Calculated properties

Crystal; Symmetry; Theory; Result
A15 IrMo3; -; r2SCAN; "unit cell volume 122.6 Å³; number of atoms in the cell 8; volume per atom 15.32 Å³"
Ti3C; No. 65; optPBE-vdW; "conventional cell volume 117.2 Å³; number of atoms in the cell 8; volume per atom 14.65 Å³"
InCuSb; No. 69; MACE-MPA-0 (machine-learned potential); unit cell volume (Z = 8) 513.7 Å³
Cu2La5Ge; No. 140; r2SCAN; cell volume V (32 atoms) 886.7 Å³
SnHgAg2Se3S; No. 8; r2SCAN+rVV10; "cell volume V 426.1 Å³; number of formula units Z 2"
SnPbBaO4; No. 63; PBEsol; unit cell volume (28 atoms) 437.2 Å³
Hf4PdAg; Cmmm; PBEsol; "cell volume 232.3 Å³; number of formula units Z 2"
MgCuAl3; Pnma; r2SCAN+rVV10; unit-cell volume (Z = 4) 334.0 Å³
CuGaS2; Ima2; PBEsol; "unit cell volume 597.0 Å³; number of formula units Z 8"
Pt6Na5Ge6; No. 229; r2SCAN; "unit-cell volume 643.6 Å³; number of formula units Z 2"
CuMn2; No. 139; r2SCAN; "cell volume (Z = 2) 80.22 Å³; volume per atom 13.37 Å³"
ZrSc3N4; No. 65; HSE06; "volume of the unit cell 182.7 Å³; number of atoms in the cell 16; volume per atom 11.42 Å³"
CaSb2O6; No. 123; SevenNet-l3i5 (machine-learned potential); cell volume (9 atoms) 122.0 Å³
Ca3AsCl3; No. 221; r2SCAN; "conventional cell volume 189.5 Å³; number of formula units Z 1"
olivine-type SmNaGeO4; -; HSE06; "volume of the conventional unit cell 408.0 Å³; number of atoms in the cell 28"
WRuO5; No. 38; PET-OMat-S (machine-learned potential); "unit cell volume 187.4 Å³; number of formula units Z 2; volume per atom 13.38 Å³"